Q: What does r²SCAN give for SrPtSn2 [Cmcm]?
A: The unscreened plasma energy of the conduction electrons is 4.40 eV, the minimum Drude plasma frequency over polarization directions is 3.43 eV, the lowest volume plasmon energy Ep is 12.10 eV, the solar absorptance αs (opaque) is 46 %, the VLT (10 nm film) is 32 % and the spectral extent of optical hyperbolicity is 0.00 eV.